{"compound": "C8H14N4NiO8", "space_group": "C2/c", "method": "r²SCAN+rVV10", "unit cell volume (140 atoms) [Å³]": 1121, "volume per atom [Å³]": 8.010}
{"compound": "BaPd2Au4", "space_group": "I4/mmm", "method": "r²SCAN+SOC", "unit cell volume (Z = 2) [Å³]": 278.0}